HSE06 hybrid DFT predicts that Cr(OH)F (P2₁2₁2₁, #19) has a magnitude of the largest Cr magnetic moment within atomic spheres of 3.10 μB.